Computed values

Compound, Space group, Method, Remark, Result
monoclinic Cs2 Ni1 O3, "C2/m, no. 12", r2SCAN+U, -, total magnetization per formula unit 0.00 μB
orthorhombic Mo1 Nb1 Ti2, "Imm2, no. 44", r2SCAN, -, total magnetization per formula unit 0.00 μB
TiF4, I41/a, r2SCAN+U+rVV10, -, magnetic moment 0.00 μB/formula unit
NaCl-type neodymium monoselenide, -, r2SCAN, other calculations of this phase find no net moment, total magnetization per formula unit 3.63 μB
monoclinic Ca3 O20 V17, "C2/m, no. 12", r2SCAN+U, -, magnetic moment per formula unit 0.00 μB
1T-Lu₂CCl₂, -, r2SCAN+D4, -, magnetic moment 0.00 μB/formula unit
rhombohedral Ag3 Rh1 Yb2, "R3̄m, no. 166", r2SCAN, -, total spin moment per formula unit 0.00 μB
trigonal C2 Cu2 F6 O2 Si1, "P3̄, no. 147", r2SCAN+U+rVV10, -, M_tot 0.00 μB per formula unit
rutile-type iridium oxide, -, vdW-DF3-opt2, -, net magnetic moment 0.00 μB per formula unit
Ni2Rh, I4/mmm, r2SCAN, -, total magnetic moment 2.56 μB per formula unit
tetragonal Au1 Te2 Tl1, "P4/mbm, no. 127", PBE, -, magnetic moment per formula unit 0.00 μB
GdCo2AsN, Cmcm, r2SCAN, the magnetic order is undecided, total magnetization per formula unit 0.00 μB
tetragonal magnesium phosphide (Mg₃P₂), "P4₂/nmc, no. 137", r2SCAN+rVV10, -, net moment 0.00 μB/formula unit
Fe2(SO4)3, R-3, r2SCAN+U, -, total spin moment 0.00 μB per formula unit
cubic Ir5 Ni1 S8, "F4̄3m, no. 216", r2SCAN, -, M_tot 0.00 μB per formula unit
monoclinic niobium oxyphosphate (NbO(PO₄)), "C2/c, no. 15", r2SCAN, -, total spin moment 0.00 μB per formula unit